First-principles data

1. GeVO₄ (space group I4₁md): r2SCAN+U unit-cell volume (Z = 4) 229.4 Å³